Calculated properties

compound & space group & theory & unit cell volume [Å³] & number of formula units Z \\
\hline
half-Heusler TiNiSn & F-43m & hybrid DFT (HSE06) & 203.8 & 4 \\